Computed values

compound; space group; functional; result
MgHfPdCu; F-43m; r²SCAN; "electrons per atom (filled shells, Hf 5d) 3.3; band centre from the Fermi level (filled shells, Hf 5d) -2.40 eV; electrons per atom (filled shells, Pd 4d) 9.3; band centre from the Fermi level (filled shells, Pd 4d) -3.80 eV; electrons per atom (filled shells, Cu 3d) 9.7; band centre from the Fermi level (filled shells, Cu 3d) -3.34 eV"
ZrNbCo; Fmmm; r²SCAN; "electrons per atom (filled shells, Zr 4d) 3.2; band centre from the Fermi level (filled shells, Zr 4d) -1.94 eV; electrons per atom (filled shells, Nb 4d) 4.3; band centre from the Fermi level (filled shells, Nb 4d) -1.86 eV; electrons per atom (filled shells, Co 3d) 7.9; band centre from the Fermi level (filled shells, Co 3d) -1.97 eV"
SrVH2O; I4/mcm; r²SCAN; "electrons per atom (filled shells, V 3d) 3.8; band centre from the valence band top (filled shells, V 3d) -1.52 eV; electrons per atom (filled shells, O 2p) 5.2; band centre from the valence band top (filled shells, O 2p) -3.99 eV; electrons per atom (filled shells, H 1s) 1.4; band centre from the valence band top (filled shells, H 1s) -5.05 eV"
GdSn3; Pm-3m; r²SCAN; "electrons per atom (filled shells, Sn 5p) 2.5; band centre from the Fermi level (filled shells, Sn 5p) -3.24 eV"
Eu5In2Sb6; Pbam; r²SCAN+rVV10; "electrons per atom (filled shells, Sb 5s) 1.5; band centre from the Fermi level (filled shells, Sb 5s) -9.43 eV; electrons per atom (filled shells, Sb 5p) 3.6; band centre from the Fermi level (filled shells, Sb 5p) -2.49 eV"
La5S6; C2/m; r²SCAN+rVV10; "electrons per atom (filled shells, La 5d) 1.9; electrons per atom (filled shells, La 4f) 0.2; band centre from the Fermi level (filled shells, La 4f) -2.98 eV; electrons per atom (filled shells, S 3p) 4.6; band centre from the Fermi level (filled shells, S 3p) -4.09 eV"
C7H16AgN3O4; P-1; r²SCAN+rVV10; "electrons per atom (filled shells, N 2p) 3.3; band centre from the valence band top (filled shells, N 2p) -5.79 eV; electrons per atom (filled shells, H 1s) 0.7; band centre from the valence band top (filled shells, H 1s) -5.35 eV"
Sr2Au4InSn3; P-4m2; r²SCAN; "electrons per atom (filled shells, Sn 5s) 1.6; band centre from the Fermi level (filled shells, Sn 5s) -7.51 eV; electrons per atom (filled shells, Sn 5p) 3.2; band centre from the Fermi level (filled shells, Sn 5p) -2.98 eV"
Sc2NiSn; P21/m; r²SCAN; "electrons per atom (filled shells, Sc 3d) 1.9; band centre from the Fermi level (filled shells, Sc 3d) -1.89 eV; electrons per atom (filled shells, Ni 3d) 8.9; band centre from the Fermi level (filled shells, Ni 3d) -2.10 eV; electrons per atom (filled shells, Sn 5s) 1.4; band centre from the Fermi level (filled shells, Sn 5s) -7.98 eV"
Ca3Cu4Sn7; C2/m; r²SCAN; "electrons per atom (filled shells, Cu 3d) 9.8; band centre from the Fermi level (filled shells, Cu 3d) -3.34 eV; electrons per atom (filled shells, Sn 5s) 1.6; band centre from the Fermi level (filled shells, Sn 5s) -7.25 eV; electrons per atom (filled shells, Sn 5p) 3.1; band centre from the Fermi level (filled shells, Sn 5p) -2.95 eV"
Pd8Ga2P; P4/mmm; r²SCAN; "electrons per atom (filled shells, Pd 4d) 9.3; band centre from the Fermi level (filled shells, Pd 4d) -2.90 eV; electrons per atom (filled shells, Ga 4s) 1.2; band centre from the Fermi level (filled shells, Ga 4s) -6.51 eV; electrons per atom (filled shells, Ga 4p) 2.0; band centre from the Fermi level (filled shells, Ga 4p) -3.79 eV"
Sr3PdIn3Ge2; P-62m; r²SCAN; "electrons per atom (filled shells, Pd 4d) 9.4; band centre from the Fermi level (filled shells, Pd 4d) -2.78 eV; electrons per atom (filled shells, In 5s) 1.3; band centre from the Fermi level (filled shells, In 5s) -5.41 eV; electrons per atom (filled shells, In 5p) 2.3; band centre from the Fermi level (filled shells, In 5p) -2.47 eV"
La2HfO5; Cmcm; r²SCAN; "electrons per atom (filled shells, O 2p) 4.8; band centre from the valence band top (filled shells, O 2p) -1.49 eV"
Rh3PtIn4; I4/mmm; r²SCAN; "electrons per atom (filled shells, Rh 4d) 8.5; band centre from the Fermi level (filled shells, Rh 4d) -2.43 eV; electrons per atom (filled shells, Pt 5d) 9.1; band centre from the Fermi level (filled shells, Pt 5d) -3.74 eV; electrons per atom (filled shells, In 5s) 0.9; band centre from the Fermi level (filled shells, In 5s) -7.10 eV"
AlNb(PO4)2(SO4); Cc; r²SCAN; "electrons per atom (filled shells, Al 3p) 0.8; band centre from the valence band top (filled shells, Al 3p) -6.15 eV; electrons per atom (filled shells, Nb 4d) 2.6; band centre from the valence band top (filled shells, Nb 4d) -4.98 eV; electrons per atom (filled shells, P 3p) 1.0; band centre from the valence band top (filled shells, P 3p) -5.27 eV"
Fr2ZnGe; Cmcm; r²SCAN; "electrons per atom (filled shells, Zn 3d) 10; band centre from the valence band top (filled shells, Zn 3d) -7.12 eV; electrons per atom (filled shells, Ge 4s) 1.7; band centre from the valence band top (filled shells, Ge 4s) -7.53 eV; electrons per atom (filled shells, Ge 4p) 4.1; band centre from the valence band top (filled shells, Ge 4p) -1.27 eV"
Ba2Mg2As2O; C2/m; r²SCAN; "electrons per atom (filled shells, Ba 5p) 6.0; band centre from the valence band top (filled shells, Ba 5p) -13.04 eV; electrons per atom (filled shells, As 4s) 1.8; band centre from the valence band top (filled shells, As 4s) -9.38 eV; electrons per atom (filled shells, As 4p) 4.9; band centre from the valence band top (filled shells, As 4p) -1.25 eV"
Mg6CoGa2; Imm2; r²SCAN; "electrons per atom (filled shells, Co 3d) 8.1; band centre from the Fermi level (filled shells, Co 3d) -1.84 eV; electrons per atom (filled shells, Ga 4s) 1.6; band centre from the Fermi level (filled shells, Ga 4s) -6.08 eV; electrons per atom (filled shells, Ga 4p) 3.3; band centre from the Fermi level (filled shells, Ga 4p) -2.61 eV"
SrPdSnGe2; I4mm; r²SCAN; "electrons per atom (filled shells, Ge 4s) 1.6; band centre from the Fermi level (filled shells, Ge 4s) -8.23 eV; electrons per atom (filled shells, Ge 4p) 2.9; band centre from the Fermi level (filled shells, Ge 4p) -3.08 eV"
AgCuSn2Se4; Fmm2; r²SCAN+rVV10; "electrons per atom (filled shells, Sn 5p) 2.0; electrons per atom (filled shells, Se 4p) 4.6; band centre from the Fermi level (filled shells, Se 4p) -3.52 eV"
Y4ScMg3; P4/mmm; r²SCAN; "electrons per atom (filled shells, Y 4d) 2.4; band centre from the Fermi level (filled shells, Y 4d) -1.00 eV; electrons per atom (filled shells, Sc 3d) 1.7; band centre from the Fermi level (filled shells, Sc 3d) -0.74 eV"
Y4PNS2; P2/m; r²SCAN; "electrons per atom (filled shells, Y 4d) 1.8; band centre from the Fermi level (filled shells, Y 4d) -3.56 eV; electrons per atom (filled shells, P 3p) 3.9; band centre from the Fermi level (filled shells, P 3p) -3.42 eV; electrons per atom (filled shells, N 2p) 4.2; band centre from the Fermi level (filled shells, N 2p) -3.63 eV"
Zr6AuBi; Pm-3; r²SCAN; "electrons per atom (filled shells, Zr 4d) 3.2; band centre from the Fermi level (filled shells, Zr 4d) -1.54 eV; electrons per atom (filled shells, Au 5d) 9.4; band centre from the Fermi level (filled shells, Au 5d) -5.13 eV; electrons per atom (filled shells, Bi 6s) 1.6; band centre from the Fermi level (filled shells, Bi 6s) -12.07 eV"
CaTi2F10; C2; r²SCAN; "electrons per atom (filled shells, Ti 3d) 1.7; band centre from the valence band top (filled shells, Ti 3d) -2.66 eV; electrons per atom (filled shells, F 2p) 5.5; band centre from the valence band top (filled shells, F 2p) -1.54 eV"
SrLaPdPt; Amm2; r²SCAN; "electrons per atom (filled shells, Pt 5d) 9.1; band centre from the Fermi level (filled shells, Pt 5d) -3.27 eV"
Pr6Ti2O6S7; P21/m; r²SCAN; "electrons per atom (filled shells, S 3p) 4.7; band centre from the valence band top (filled shells, S 3p) -1.84 eV"
La4Ir2Cu; C2/m; r²SCAN; "electrons per atom (filled shells, Cu 3d) 9.7; band centre from the Fermi level (filled shells, Cu 3d) -3.13 eV"
weberite-type Ag2ZnAlF7; -; r²SCAN; "electrons per atom (filled shells, Ag 4d) 10; band centre from the valence band top (filled shells, Ag 4d) -0.90 eV; electrons per atom (filled shells, Zn 3d) 10; band centre from the valence band top (filled shells, Zn 3d) -3.95 eV; electrons per atom (filled shells, Al 3p) 0.5; band centre from the valence band top (filled shells, Al 3p) -5.45 eV"
CuZr4S8; F-43m; r²SCAN; "electrons per atom (filled shells, Cu 3d) 9.7; band centre from the Fermi level (filled shells, Cu 3d) -2.48 eV; electrons per atom (filled shells, Zr 4d) 2.7; electrons per atom (filled shells, S 3p) 4.6; band centre from the Fermi level (filled shells, S 3p) -3.99 eV"
BiZr2Se6; C2/m; r²SCAN+rVV10; "electrons per atom (filled shells, Zr 4d) 2.6; electrons per atom (filled shells, Bi 6s) 1.9; band centre from the Fermi level (filled shells, Bi 6s) -10.29 eV; electrons per atom (filled shells, Bi 6p) 2.3; electrons per atom (filled shells, Se 4p) 4.5; band centre from the Fermi level (filled shells, Se 4p) -2.10 eV"
NbSbO4; Pnna; r²SCAN; "electrons per atom (filled shells, Nb 4d) 2.5; band centre from the valence band top (filled shells, Nb 4d) -4.06 eV; electrons per atom (filled shells, Sb 5s) 1.6; band centre from the valence band top (filled shells, Sb 5s) -5.92 eV; electrons per atom (filled shells, Sb 5p) 1.4; band centre from the valence band top (filled shells, Sb 5p) -3.67 eV"
Y3Sn5Bi2; Cmmm; r²SCAN+rVV10; "electrons per atom (filled shells, Bi 6s) 1.7; band centre from the Fermi level (filled shells, Bi 6s) -11.18 eV; electrons per atom (filled shells, Bi 6p) 3.2; band centre from the Fermi level (filled shells, Bi 6p) -3.28 eV"